Computed values

Task: estimate the HSE06 result for BeZnO2 [I-42d, no. 122].
Answer: computed smallest direct gap 4.65 eV

Q: What does r²SCAN0 give for half-Heusler CoHfSb?
A: The computed smallest direct gap is 3.35 eV.

Q: What does HSE06 give for C2H10K4N2OPbSe4 [P-1, no. 2]?
A: The computed smallest direct gap is 2.23 eV, the computed E_gap with SO coupling is 2.19 eV and the computed minimum direct band gap with spin-orbit coupling is 2.19 eV.

Task: estimate the HSE06 result for Ca2CrNb2O8 [P-1].
Answer: computed smallest direct gap 2.84 eV